## K3La2DyTe6 [C2/m]
r2SCAN+rVV10 results
unit cell volume (24 atoms): 892.1 Å³

## C6 Ge3 Ta5 Ti2 V2 [P6₃/mmc, No. 194]
DFT (r2SCAN) results
unit cell volume: 447.5 Å³
number of atoms in the cell: 36

## Ca2 Mg1 O3 [P3̄m1, No. 164]
DFT (r2SCAN) results
unit cell volume (Z = 1): 73.83 Å³

## Al1 Cu1 Te2 [I4̄2d, No. 122]
DFT-LDA results
unit cell volume: 416.2 Å³
number of formula units Z: 4

## Cu1 Ga1 Ta1 [Cmcm, No. 63]
DFT (r2SCAN) results
unit cell volume (24 atoms): 340.1 Å³
volume per atom: 14.17 Å³

## Ni3 Sc1 Zr2 [Immm, No. 71]
DFT (r2SCAN) results
unit cell volume: 195.1 Å³
number of atoms in the cell: 12
volume per atom: 16.25 Å³

## Au1 Zr2 [I4/mmm, No. 139]
DFT (PBE) results
unit cell volume: 127.8 Å³
number of formula units Z: 2

## F1 H2 La1 [Fm3̄m, No. 225]
DFT (r2SCAN) results
unit cell volume: 178.2 Å³
number of formula units Z: 4

## Hf3 O8 W1 [P1, No. 1]
CHGNet 0.3.0 (machine-learned potential) results
unit cell volume (Z = 1): 142.4 Å³

## Al1 Ga1 S4 Zn1 [I4̄, No. 82]
DFT (PBEsol) results
unit cell volume (Z = 2): 285.2 Å³

## ordered Mg₀.₅Cd₀.₅Se [P6₃mc, No. 186]
PET-OMat-S (machine-learned potential) results
unit cell volume: 227.0 Å³
number of atoms in the cell: 8

## Ba1 O9 Ti4 [Pmmn, No. 59]
revPBE+D3 results
unit cell volume: 350.0 Å³
number of formula units Z: 2